First-principles data

According to r²SCAN, NaLi2Br3 (space group Cmc21) has a conventional cell volume (24 atoms) of 666.5 Å³.
At the r²SCAN level, Ta5Ga2Ge (space group I4/mcm) shows a conventional cell volume (Z = 4) of 529.9 Å³.
According to GGA-PBEsol, NbCo2 (space group #141) has a conventional cell volume (24 atoms) of 293.5 Å³.
At the GGA-PBEsol level, Li2HgSiSe4 (space group #31) shows a conventional cell volume (16 atoms) of 380.1 Å³ and a volume per atom of 23.76 Å³.
At the MEAM (force field) level, AlN (space group #136) (remark: doubtful: it relaxed to a cell whose proportions differ from the given one's by over 8%) shows a conventional cell volume of 86.66 Å³ and a number of formula units Z of 4.
According to GGA-PBEsol, NiCu2 (space group Cmmm) has a conventional cell volume (12 atoms) of 131.5 Å³ and a volume per atom of 10.96 Å³.
According to HSEsol, NiAg5 (space group Cmmm) has a conventional cell volume of 188.4 Å³ and a number of atoms in the cell of 12.
According to r2SCAN+rVV10, Ba2Cd2P3 (space group C2/m) has a conventional cell volume of 746.2 Å³, a number of atoms in the cell of 28 and a volume per atom of 26.65 Å³.
At the r²SCAN level, LaYNiCu (space group #38) shows a conventional cell volume (8 atoms) of 178.6 Å³ and a volume per atom of 22.33 Å³.
At the GGA-PBEsol level, Sc2Pb (space group #129) shows a conventional cell volume of 142.3 Å³, a number of formula units Z of 2 and a volume per atom of 23.72 Å³.
According to r2SCAN+rVV10, Cs4Rb4AuTl6In5 (space group R-3) has a conventional cell volume (hexagonal axes) of 4895 Å³ and a number of formula units Z of 6.
According to TM, TaNb3VN5 (space group #156) has a conventional cell volume (Z = 1) of 104.0 Å³.
According to GGA-PBE, ordered Ge0.8Sn0.2Se (space group #166) has a conventional cell volume (hexagonal axes, 30 atoms) of 710.3 Å³.
At the r²SCAN level, Sc2GaN3 (space group Immm) shows a conventional cell volume (12 atoms) of 130.3 Å³ and a volume per atom of 10.86 Å³.
At the HSE level, BaMn15S16 (space group R-3m) shows a conventional cell volume (hexagonal axes, Z = 3) of 1776 Å³ and a volume per atom of 18.50 Å³.
At the r2SCAN+rVV10 level, KNaBaO2 (space group #11) shows a conventional cell volume of 186.6 Å³ and a number of atoms in the cell of 10.
At the r²SCAN level, Zr2InAlC (space group #123) shows a conventional cell volume (Z = 1) of 86.94 Å³.
According to SevenNet-0 (machine-learned potential), NiAl2 (space group #11) has a conventional cell volume of 80.64 Å³, a number of formula units Z of 2 and a volume per atom of 13.44 Å³.
At the PBE+D3(BJ) level, SnPtS4 (space group P2/m) shows a conventional cell volume (6 atoms) of 120.2 Å³ and a volume per atom of 20.03 Å³.
According to GFN1-xTB (tight binding), AlB4P5 (space group Cm) has a conventional cell volume of 273.4 Å³, a number of atoms in the cell of 20 and a volume per atom of 13.67 Å³.
At the GGA-PBEsol level, Mo6RuNi (space group #200) shows a conventional cell volume (8 atoms) of 116.6 Å³.
At the r²SCAN level, W7Ni6 (space group R-3m) shows a conventional cell volume (hexagonal axes, Z = 3) of 513.6 Å³.
According to r²SCAN, NaGdGe38Se8S32 (space group P-1) has a conventional cell volume of 1754 Å³ and a number of atoms in the cell of 80.
At the rev-vdW-DF2 level, tetragonal USi2 shows a conventional cell volume (12 atoms) of 214.6 Å³.
According to r²SCAN, Ti4AuZn3 (space group #51) has a conventional cell volume (16 atoms) of 252.6 Å³ and a volume per atom of 15.79 Å³.
According to PET-OMAD-S (machine-learned potential), V5Se4 (space group #87) has a conventional cell volume of 275.5 Å³ and a number of atoms in the cell of 18.
At the PET-MAD-S 1.6 (machine-learned potential) level, B1 PbSe shows a conventional cell volume (8 atoms) of 236.6 Å³.
At the GGA-PBEsol level, Bi2O2Se (space group #139) shows a conventional cell volume of 181.9 Å³ and a number of formula units Z of 2.
At the PET-OMat-S (machine-learned potential) level, Ag3TaS3Se (space group #160) shows a conventional cell volume (hexagonal axes) of 697.2 Å³ and a number of atoms in the cell of 24.
According to PET-OMat-S (machine-learned potential), Ti4Pt3RuSi8 (space group #6) has a conventional cell volume (16 atoms) of 250.2 Å³.
At the GGA-PBEsol level, Pb6MgSe7 (space group R-3m) shows a conventional cell volume (hexagonal axes) of 1144 Å³ and a number of formula units Z of 3.
At the r2SCAN+rVV10 level, ScInS3 (space group Fddd) shows a conventional cell volume of 1763 Å³ and a number of formula units Z of 16.